Calculated properties

RbNaPbCl$_6$ [P312] / r2SCAN+rVV10 / cell volume V (Z = 1): 287.7 Å³
UIr$_2$Ge$_2$ [P4/nmm] / PBEsol (remark: not the ground state) / cell volume V (10 atoms): 172.6 Å³
NiSe$_6$F$_2$ [C2/m] / LDA / cell volume V: 348.5 Å³ / number of formula units Z: 2
KLiO [I4/mmm] / r2SCAN+D3(BJ)-ATM+SOC / cell volume V (Z = 8): 463.9 Å³ / volume per atom: 19.33 Å³
SeSBr$_2$ [Cc] / r2SCAN+rVV10 / cell volume V (Z = 4): 469.3 Å³
TaOBr$_2$ [Pmmn] / vdW-DF-cx / cell volume V (Z = 4): 364.6 Å³ / volume per atom: 22.79 Å³
Cs$_2$SnCl$_4$I$_2$ [I4/mmm] / PET-OMAD-S (machine-learned potential) / cell volume V (Z = 2): 629.0 Å³
K2LiGdCl6 [Fm-3m] / PBE+U / cell volume V: 1139 Å³ / number of atoms in the cell: 40
AgIn$_7$Te$_4$Se$_{16}$ [I$\bar{4}$] / r2SCAN+rVV10 / cell volume V (Z = 2): 1573 Å³
CaAc$_2$RhO$_6$ [P2$_1$/c] / r2SCAN / cell volume V (Z = 2): 284.8 Å³
Mg$_3$CdZn$_2$S$_6$ [Cm] / r2SCAN / cell volume V (Z = 2): 528.1 Å³
Be$_3$AsP [Cc] / r2SCAN+rVV10 / cell volume V (20 atoms): 276.8 Å³ / volume per atom: 13.84 Å³
LaYAl$_2$O$_6$ [Imm2] / PBEsol / cell volume V (Z = 2): 210.8 Å³ / volume per atom: 10.54 Å³
TaWTe [P4/nmm] / optB86b-vdW / cell volume V: 123.7 Å³ / number of atoms in the cell: 6
Nb3Mo13 [Amm2] / r2SCAN / cell volume V: 512.4 Å³ / number of atoms in the cell: 32
VNi3Pt12 [P4/mmm] / r2SCAN / cell volume V (16 atoms): 230.2 Å³
Lu4GdNi19B6 [P6/mmm] / PBE+U / cell volume V: 357.3 Å³ / number of atoms in the cell: 30
MgH4O2Br2 [C2/m] / SevenNet-0 (machine-learned potential) / cell volume V (Z = 2): 293.2 Å³ / volume per atom: 16.29 Å³
Ag$_2$InAsSe$_4$ [I$\bar{4}$] / HSE06 / cell volume V: 451.7 Å³ / number of formula units Z: 2
MgCuO₂ [I4mm] / HSE06+D3(BJ) (remark: doubtful) / cell volume V (8 atoms): 101.1 Å³
Nd4InSbS9 [P43212] / HSE06+D3 / cell volume V (Z = 8): 2752 Å³
Hf3SeS2 [Cmcm] / SOGGA11 / cell volume V: 431.3 Å³ / number of atoms in the cell: 24
Pt$_6$CoSi$_7$ [P4/mmm] / BEEF-vdW / cell volume V: 198.3 Å³ / number of atoms in the cell: 14
La2PtRhP2 [P-6m2] / optB86b-vdW / cell volume V (6 atoms): 124.2 Å³